DFT results

compound, symmetry, case, method, remark, result
AgCuP2S6, C2/c, -, DFT-r2SCAN, -, density 3.34 g/cm³
"amorphous Se-Si-Ga (17 at.% Si and 13 at.% Ga, balance Se)", -, -, a learned potential, -, density 3.733 g/cm³; number density 32.525 atoms/nm³; mean coordination 2.657
amorphous Si24.1Al10B6O34.7N25.1, -, -, r²SCAN+rVV10, a learned potential made the glass, density 2.703 g/cm³; Young's modulus 134.554 GPa; mean coordination of the cations 3.883; mean bond length 1.693 Å; formation energy -2.081 eV/atom
ZnCdMgSe2S, P1, P1 order with 56% unlike pairs, DFT-HSE06, -, density 4.369 g/cm³; mean distance to the nearest neighbour 2.470 Å; lattice constant a 8.225 Å; lattice constant b 8.233 Å; lattice constant c 9.269 Å
BaCu2Si2O7, Pnma, -, DFT-r2SCAN, -, density 4.60 g/cm³; energy above competing phases 6 meV/atom; cohesive energy 5.62 eV/atom
Mg3HgTe4, P-43m, -, DFT-r2SCAN, -, density 4.765 g/cm³; mean distance to the nearest neighbour 2.802 Å; lattice constant a 6.489 Å; mean distance from Hg to its 4 nearest neighbours 2.857 Å; mean distance from Mg to its 4 nearest neighbours 2.794 Å
Be2Lu2SiO7, P-42_1m, -, DFT-r2SCAN, -, density 6.92 g/cm³; energy above competing phases -2 meV/atom; cohesive energy 6.81 eV/atom
Zn4Ni5Fe, P4/mmm, -, DFT-r2SCAN, -, density 8.78 g/cm³
Cu6In, P3m1, -, DFT-r2SCAN, -, density 9.01 g/cm³; energy above competing phases 18 meV/atom; cohesive energy 3.68 eV/atom; states at Fermi level 0.29 per eV per atom
amorphous silicon lanthanum titanium tellurium oxide (Si0.44La0.24Ti0.17Te0.15O1.88), -, -, r²SCAN+rVV10, a learned potential made the glass, density 4.214 g/cm³; Young's modulus 73.294 GPa; mean coordination of the cations 5.034; mean bond length 2.039 Å; formation energy -2.939 eV/atom
amorphous zinc indium tungsten oxide (Zn0.68In0.24W0.08O1.28), -, -, r²SCAN+rVV10, a learned potential made the glass, density 6.171 g/cm³; Young's modulus 86.166 GPa; mean coordination of the cations 4.551; mean bond length 2.018 Å; formation energy -1.699 eV/atom
"amorphous Sb-Se-Te (31 at.% Se and 10 at.% Te, balance Sb)", -, -, r²SCAN+rVV10, a learned potential made the glass, density 5.725 g/cm³; Young's modulus 24.704 GPa; mean coordination 2.770; mean bond length 2.785 Å; formation energy -0.040 eV/atom
YGe3N3, P1, -, DFT-r2SCAN, -, density 5.27 g/cm³; energy above competing phases 85 meV/atom; cohesive energy 4.86 eV/atom
NiCu2Fe5, R-3m, -, DFT-PBEsol, -, density 8.566 g/cm³; mean distance to the nearest neighbour 2.439 Å; lattice constant a 3.995 Å; lattice constant c 19.56 Å; mean distance from the Fe site to its first shell of neighbours 2.563 Å
amorphous Al-B-Si-O (cation ratio Al:B:Si = 76:15:9), -, -, r²SCAN+rVV10, a learned potential made the glass, density 2.894 g/cm³; Young's modulus 123.399 GPa; mean coordination of the cations 4.278; mean bond length 1.747 Å; formation energy -3.074 eV/atom
ZrAgKF6, P312, at 20 GPa, DFT-r2SCAN, -, density 5.164 g/cm³; mean distance to the nearest neighbour 2.066 Å; shortest distance from Ag to its first shell of neighbours 2.315 Å; longest distance from Ag to its first shell of neighbours 2.315 Å; change in volume -31.66 %